Computed values

Calculations on ordered Mg0.5Hg0.5Te in P3m1, trigonal with DFT-r2SCAN (remark: without LO-TO splitting) yield a highest zone-center phonon of 241 cm⁻¹.